First-principles data

At the DFT (r2SCAN) level, CrPdAl₂ in P4/mmm, tetragonal shows an interband ε2 (3 eV) of 14 and an interband ε2 (5 eV) of 9.0.